First-principles data

Ce2 Cs3 La1 Te6 (#12) was studied in r²SCAN+rVV10 shifted to the HSE06 gap, where its long-wavelength index of refraction equals 2.23, its electronic dielectric constant equals 4.97, its RI at 589 nm equals 2.35, its Δn (long-wavelength limit) equals 0.091, its birefringence at a wavelength of 589 nm equals 0.123 and its threshold energy for direct absorption of 1 per micrometer equals 3.56 eV.
As4 Ba2 Ga2 Sr1 (#12) was studied in r²SCAN+rVV10 shifted to the HSE06 gap, where its long-wavelength index of refraction equals 3.42, its electronic dielectric constant equals 11.7, its RI at 589 nm equals 3.69, its Δn (long-wavelength limit) equals 0.464, its birefringence at a wavelength of 589 nm equals 0.312 and its threshold energy for direct absorption of 1 per micrometer equals 0.51 eV.
Within r²SCAN shifted to the HSE06 gap, BaCmF5 (#15) is found to have a long-wavelength index of refraction of 1.57, an electronic dielectric constant of 2.46, a RI at 589 nm of 1.58, a Δn (long-wavelength limit) of 0.016, a birefringence at a wavelength of 589 nm of 0.016 and an Abbe number Vd of 98.
O8 Pd1 Tc2 Tl1 (#2) was studied in r²SCAN shifted to the HSE06 gap, where its long-wavelength index of refraction equals 2.69, its electronic dielectric constant equals 7.26, its RI at 589 nm equals 2.51, its Δn (long-wavelength limit) equals 0.930, its birefringence at a wavelength of 589 nm equals 0.186 and its threshold energy for direct absorption of 1 per micrometer equals 1.37 eV.
C18H10Br2N2O4 (P21/c) was studied in r²SCAN+rVV10 shifted to the HSE06 gap, where its long-wavelength index of refraction equals 2.05, its electronic dielectric constant equals 4.20, its RI at 589 nm equals 2.27, its Δn (long-wavelength limit) equals 0.491, its birefringence at a wavelength of 589 nm equals 0.556 and its threshold energy for direct absorption of 1 per micrometer equals 2.06 eV.
kanonaite (MnAlSiO5) was studied in r²SCAN+U shifted to the HSE06 gap, where its long-wavelength index of refraction equals 1.74, its electronic dielectric constant equals 3.03, its RI at 589 nm equals 1.77, its Δn (long-wavelength limit) equals 0.118, its birefringence at a wavelength of 589 nm equals 0.128 and its Abbe number Vd equals 31.
Li2HoIO6 (R-3) was studied in r²SCAN shifted to the HSE06 gap, where its long-wavelength index of refraction equals 1.81, its electronic dielectric constant equals 3.29, its RI at 589 nm equals 1.84, its Δn (long-wavelength limit) equals 0.021, its birefringence at a wavelength of 589 nm equals 0.022 and its Abbe number Vd equals 48.
Ag4 I2 O4 Se1 (#33) was studied in r²SCAN shifted to the HSE06 gap, where its long-wavelength index of refraction equals 2.19, its electronic dielectric constant equals 4.78, its RI at 589 nm equals 2.30, its Δn (long-wavelength limit) equals 0.043, its birefringence at a wavelength of 589 nm equals 0.053 and its threshold energy for direct absorption of 1 per micrometer equals 2.84 eV.
Within r²SCAN+rVV10 shifted to the HSE06 gap, C20H6F8N6O6 (P-1) is found to have a long-wavelength index of refraction of 1.71, an electronic dielectric constant of 2.92, a RI at 589 nm of 1.74, a Δn (long-wavelength limit) of 0.293, a birefringence at a wavelength of 589 nm of 0.320 and an Abbe number Vd of 29.
Measurements on Cl6 Cs2 Po1 (Fm-3m) find a refractive index of 1.86 (cubic, at 589 nm). Cl6 Cs2 Po1 (#225) was studied in r²SCAN+rVV10 shifted to the HSE06 gap, where its long-wavelength index of refraction equals 1.93, its electronic dielectric constant equals 3.73, its RI at 589 nm equals 2.00, its Abbe number Vd equals 18, its threshold energy for direct absorption of 1 per micrometer equals 4.26 eV and its calculated E_onset − Eg equals 0.23 eV.
Ag2 F8 Mg1 (#14) was studied in r²SCAN shifted to the HSE06 gap, where its long-wavelength index of refraction equals 1.75, its electronic dielectric constant equals 3.05, its RI at 589 nm equals 1.81, its Δn (long-wavelength limit) equals 0.423, its birefringence at a wavelength of 589 nm equals 0.480 and its Abbe number Vd equals 15.
Within r²SCAN+rVV10 shifted to the HSE06 gap, C2H5LiS (P21/c) is found to have a long-wavelength index of refraction of 1.68, an electronic dielectric constant of 2.84, a RI at 589 nm of 1.71, a Δn (long-wavelength limit) of 0.064, a birefringence at a wavelength of 589 nm of 0.071 and an Abbe number Vd of 35.
K2 Mg2 S2 Se1 (#12) was studied in r²SCAN+rVV10 shifted to the HSE06 gap, where its long-wavelength index of refraction equals 1.92, its electronic dielectric constant equals 3.69, its RI at 589 nm equals 1.99, its Δn (long-wavelength limit) equals 0.053, its birefringence at a wavelength of 589 nm equals 0.064 and its Abbe number Vd equals 19.
Cu1 Ga1 I4 (#82) was studied in r²SCAN+rVV10 shifted to the HSE06 gap, where its long-wavelength index of refraction equals 2.20, its electronic dielectric constant equals 4.83, its RI at 589 nm equals 2.33, its Δn (long-wavelength limit) equals 0.035, its birefringence at a wavelength of 589 nm equals 0.059 and its Abbe number Vd equals 10.
Cd1 La1 Rb1 Te3 (#63) was studied in r²SCAN+rVV10 shifted to the HSE06 gap, where its long-wavelength index of refraction equals 2.52, its electronic dielectric constant equals 6.37, its RI at 589 nm equals 2.80, its Δn (long-wavelength limit) equals 0.112, its birefringence at a wavelength of 589 nm equals 0.170 and its threshold energy for direct absorption of 1 per micrometer equals 2.57 eV.
Cl4 F2 K2 V1 (#12) was studied in r²SCAN+U shifted to the HSE06 gap, where its long-wavelength index of refraction equals 1.76, its electronic dielectric constant equals 3.11, its RI at 589 nm equals 1.82, its Δn (long-wavelength limit) equals 0.100, its birefringence at a wavelength of 589 nm equals 0.123 and its Abbe number Vd equals 16.
Within r²SCAN+rVV10 shifted to the HSE06 gap, Br6 Sc1 Sr1 Tl1 (#163) is found to have a long-wavelength index of refraction of 1.88, an electronic dielectric constant of 3.54, a RI at 589 nm of 1.94, a Δn (long-wavelength limit) of 0.017, a birefringence at a wavelength of 589 nm of 0.016 and an Abbe number Vd of 20.
Br8 Ca1 Sn2 Sr1 (#10) was studied in r²SCAN+rVV10 shifted to the HSE06 gap, where its long-wavelength index of refraction equals 2.03, its electronic dielectric constant equals 4.14, its RI at 589 nm equals 2.13, its Δn (long-wavelength limit) equals 0.052, its birefringence at a wavelength of 589 nm equals 0.057 and its Abbe number Vd equals 15.
Cs1 Ge1 O2 Rb1 Se1 (#12) was studied in r²SCAN+rVV10 shifted to the HSE06 gap, where its long-wavelength index of refraction equals 1.81, its electronic dielectric constant equals 3.27, its RI at 589 nm equals 1.85, its Δn (long-wavelength limit) equals 0.186, its birefringence at a wavelength of 589 nm equals 0.212 and its Abbe number Vd equals 26.
Within r²SCAN shifted to the HSE06 gap with spin–orbit coupling, Br4 Pb1 Sr1 (#12) is found to have a long-wavelength index of refraction of 1.99, an electronic dielectric constant of 3.98, a RI at 589 nm of 2.08, a Δn (long-wavelength limit) of 0.089, a birefringence at a wavelength of 589 nm of 0.107 and an Abbe number Vd of 14.
At1 Br7 Cs2 (#139) was studied in r²SCAN+rVV10 shifted to the HSE06 gap, where its long-wavelength index of refraction equals 2.44, its electronic dielectric constant equals 5.97, its RI at 589 nm equals 3.62, its Δn (long-wavelength limit) equals 0.365, its birefringence at a wavelength of 589 nm equals 2.008 and its threshold energy for direct absorption of 1 per micrometer equals 2.25 eV.
Within r²SCAN+U shifted to the HSE06 gap, Mn1 O13 Pb4 Sb3 (#8) is found to have a long-wavelength index of refraction of 2.24, an electronic dielectric constant of 5.00, a RI at 589 nm of 2.35, a Δn (long-wavelength limit) of 0.056, a birefringence at a wavelength of 589 nm of 0.048 and a threshold energy for direct absorption of 1 per micrometer of 2.25 eV.
Within r²SCAN shifted to the HSE06 gap, Ge1 I6 K2 O18 (#148) is found to have a long-wavelength index of refraction of 2.00, an electronic dielectric constant of 4.02, a RI at 589 nm of 2.06, a Δn (long-wavelength limit) of 0.066, a birefringence at a wavelength of 589 nm of 0.070 and an Abbe number Vd of 25.
Ca5 Ge1 Sb2 (#62) was studied in r²SCAN+rVV10 shifted to the HSE06 gap, where its long-wavelength index of refraction equals 3.31, its electronic dielectric constant equals 10.9, its RI at 589 nm equals 4.21, its Δn (long-wavelength limit) equals 0.176, its birefringence at a wavelength of 589 nm equals 0.346 and its threshold energy for direct absorption of 1 per micrometer equals 1.16 eV.
Ca2 N4 Ti1 Zr1 (#10) was studied in r²SCAN shifted to the HSE06 gap, where its long-wavelength index of refraction equals 2.99, its electronic dielectric constant equals 8.93, its RI at 589 nm equals 3.74, its Δn (long-wavelength limit) equals 0.245, its birefringence at a wavelength of 589 nm equals 0.269 and its threshold energy for direct absorption of 1 per micrometer equals 1.75 eV.
Within r²SCAN+rVV10 shifted to the HSE06 gap, CsSb4O6I (P6/mmm) is found to have a long-wavelength index of refraction of 2.06, an electronic dielectric constant of 4.24, a RI at 589 nm of 2.15, a Δn (long-wavelength limit) of 0.167, a birefringence at a wavelength of 589 nm of 0.205 and an Abbe number Vd of 16.
Within r²SCAN shifted to the HSE06 gap, Li4 O6 Pb1 Pd1 (#5) is found to have a long-wavelength index of refraction of 2.22, an electronic dielectric constant of 4.91, a RI at 589 nm of 2.32, a Δn (long-wavelength limit) of 0.113, a birefringence at a wavelength of 589 nm of 0.131 and an Abbe number Vd of 16.
Within r²SCAN+rVV10 shifted to the HSE06 gap, C6H10Br2HgN2S4 (#2) is found to have a long-wavelength index of refraction of 1.94, an electronic dielectric constant of 3.77, a RI at 589 nm of 2.01, a Δn (long-wavelength limit) of 0.268, a birefringence at a wavelength of 589 nm of 0.306 and an Abbe number Vd of 18.
Within r²SCAN shifted to the HSE06 gap with spin–orbit coupling, Cl6 Mg1 Sr1 Tl2 (#148) is found to have a long-wavelength index of refraction of 1.85, an electronic dielectric constant of 3.43, a RI at 589 nm of 1.90, a Δn (long-wavelength limit) of 0.021, a birefringence at a wavelength of 589 nm of 0.022 and an Abbe number Vd of 27.
Within r²SCAN shifted to the HSE06 gap, I1 K1 O6 Sn1 (#149) is found to have a long-wavelength index of refraction of 1.72, an electronic dielectric constant of 2.96, a RI at 589 nm of 1.75, a Δn (long-wavelength limit) of 0.060, a birefringence at a wavelength of 589 nm of 0.065 and an Abbe number Vd of 40.
Within r²SCAN+rVV10 shifted to the HSE06 gap, Na2ZrCl6 (sodium hexachlorozirconate) (#148) is found to have a long-wavelength index of refraction of 1.77, an electronic dielectric constant of 3.12, a RI at 589 nm of 1.81, a Δn (long-wavelength limit) of 0.013, a birefringence at a wavelength of 589 nm of 0.012 and an Abbe number Vd of 27.
NaYP2O7 (sodium yttrium pyrophosphate) (#4) was studied in r²SCAN shifted to the HSE06 gap, where its long-wavelength index of refraction equals 1.57, its electronic dielectric constant equals 2.48, its RI at 589 nm equals 1.59, its Δn (long-wavelength limit) equals 0.004, its birefringence at a wavelength of 589 nm equals 0.004 and its Abbe number Vd equals 73.